Calculations on Tb on CdS(10-10) with r2SCAN with HSE06 band edges (remark: this method failed a lab check: a barrier's change between two contacts on one III–V crystal; this method failed a lab check: a barrier's change between two nitrides or other such compounds on Si or Ge; 4f levels left out) yield a ΦBn of -0.37 eV and a ΦBp of 2.53 eV.
With DFT-r2SCAN, we obtain for a dilute Si solute in HfMnSb2 in P-3m1 (remark: it replaces Sb; with a chemical potential of -0.52 eV for the replaced atom) an enthalpy of solution from the pure element of 0.16 eV.
With r2SCAN+rVV10, we obtain for BiAlTe3 in P21/m a heat of formation of -0.35 eV atom⁻¹.
Calculations on an As-site vacancy (VAs) in magnesium arsenide in Ia-3, #206 (Wyckoff position 8a (0, 0, 0)) with r2SCAN with HSE06 band edges yield a PL band width W(300 K) for electron capture by the +2 state of 0.38 eV.
With DFT-r2SCAN, we obtain for BaNi2Si2 in Cmcm, #63 a Si rms displacement from equilibrium along a, ⟨u_a²⟩^(1/2), at 298 K of 0.077 Å, a root-mean-square displacement of silicon atoms along b at 298 K of 0.072 Å and a root-mean-square displacement of silicon along the c axis at 298 K of 0.102 Å.
Calculations on Cd3Sn2SeTe4 in I4mm (on the lattice of Pb3Sn2SeTe4) with PET-OMAD-S (machine-learned potential) (remark: doubtful: a control may not isolate what it is meant to, or may not be quite as described; without LO-TO splitting) yield an ω_max(Γ) of 149 cm-1.
With r2SCAN shifted to the HSE06 gap+SOC, we obtain for Cs3Ca2PaTe6 in C2/m a computed absorption onset energy minus bandgap of 0.12 eV, an E_onset (direct absorption, α = 10/μm) of 2.54 eV, an α_dir(589 nm) of 0.00 per μm and an ideal solar cell efficiency η (thickness L = 0.5 μm, direct absorption) of 17.2 %.
Calculations on Rh2PdSn2 in P4/mbm, #127 with DFT-r2SCAN yield a heat of formation of -0.38 eV atom⁻¹.
Calculations on ruthenium dioxide in P2_1/c, #14 with DFT-r2SCAN yield a worst-axis resistivity scaling figure of merit ρ0 × λ of 103 ×10⁻¹⁶ Ω m².
Calculations on Hf4Ru2In5 in P2/m, #10 with DFT-r2SCAN yield an orbital-resolved DOS at EF for Hf 5d (eV⁻¹ per Hf atom) of 0.65, an orbital-resolved DOS at EF for Ru 4d (eV⁻¹ per Ru atom) of 0.44, an orbital-resolved DOS at EF for In 5s (eV⁻¹ per In atom) of 0.039 and an orbital-resolved DOS at EF for In 5p (eV⁻¹ per In atom) of 0.35.
With DFT-r2SCAN, we obtain for InS in Pnnm (at 600 K) a median phonon group velocity (heat-carrying modes, minimum-κ direction) of 1.3 km/s and a median lifetime of heat-carrying phonons along the direction of lowest thermal conductivity of 19 ps.
Calculations on Hf5Zr2N2 in C2/m, #12 with DFT-r2SCAN yield a DOS at EF of 0.86 per eV per atom.
Calculations on tetragonal indium monotelluride with r2SCAN+rVV10 yield an ε″ (interband, 0.5 eV) of 0.03, an ε″ (interband, 0.75 eV) of 0.08, an ε″ (interband, 1 eV) of 0.53, an ε″ (interband, 1.25 eV) of 1.9, an ε″ (interband, 1.5 eV) of 3.9 and an ε″ (interband, 2 eV) of 5.8.
With DD-r2SCANH with spin-orbit coupling, we obtain for Cd2GeAs4 in Pnma, #62 a DD-r²SCANH Eg(min. direct) − Eg(fundamental) of 0.22 eV.
With DFT-PBEsol, we obtain for WZnAl2 in I-4m2, #119 a min. optical phonon freq. at Γ (imag. as negative) of 136.9 cm-1.
With DFT-r2SCAN, we obtain for a (1 0 2)-oriented surface of Ni3Si2 in P2_1/m, #11 (without spin polarization) a vacuum work function of 4.57 eV.
Calculations on La5Sb4S in Immm with r2SCAN+rVV10 yield a closest La–S contact distance of 3.09 Å and a closest La–Sb contact distance of 3.19 Å.
With DFT-r2SCAN, we obtain for the 99Ru Mössbauer spectrum of La3Ni3Ru in C2/m a δ(Ru) relative to metallic Ru of 0.20 mm/s, a signed quadrupole coupling constant (QCC) of Ru of -0.09 mm/s, an electric field gradient Vzz at Ru of -1.17 ×10²¹ V/m² and a quadrupole asymmetry parameter for ruthenium of 0.43.
With Monte Carlo on r2SCAN's valleys, we obtain for InAlP2 in P-4m2, #115 (bands: r2scan, direction: fastest, kelvin: 300, field: 100, length: 50) an electron peak velocity v_peak of 1.22 10⁷ cm/s, a field E at which electron vd reaches 90% of v_max of 69 kV/cm, an electron drift velocity reduction from E_peak to 2E_peak of 16 %, a drift velocity of electrons in an electric field of 100 kV/cm of 1.21 10⁷ cm/s, an ensemble-averaged electron energy at a field strength of 100 kV/cm of 0.149 eV and a mean electron velocity over the first 50 nm of travel (E = 100 kV/cm) of 1.25 10⁷ cm/s.
Calculations on F migration by the interstitial mechanism in SrTiO3 in I4/mcm (tetragonal, charge +1) with DFT-r2SCAN (remark: r2SCAN's barrier changed by +0.56 eV from the smaller supercell to the larger, so it may not be converged in the cell's size; At the highest saddle the closed shell isn't the lowest electronic state) yield an energy barrier for three-dimensional migration of 2.60 eV.
With DFT-HSE06, we obtain for K4PdP2S8 in P-1, #2 a min. optical phonon freq. at Γ (imag. as negative) of 42.78 cm-1.
With PET-OMat-S (machine-learned potential), we obtain for CaMg2CdTe3Se in Cmcm, #63 a heat of formation of -0.92 eV atom⁻¹.
Calculations on BaAg2SnSe3S in P1 with r2SCAN+rVV10 yield a vibrational free energy at 50 K of 21 meV per atom, a vibrational free energy at 100 K of 13 meV per atom, a vibrational free energy at 200 K of -16 meV per atom, a vibrational free energy at 298 K of -56 meV per atom, a vibrational free energy at 600 K of -224 meV per atom and a vibrational free energy at 1000 K of -505 meV per atom.
Calculations on ZrGeTe3 in Pnma, #62 with r2SCAN+rVV10 yield an average Bader volume of Zr of 15.0 Å³, an average Bader volume of Ge of 24.9 Å³ and an average Bader volume of Te of 39.7 Å³.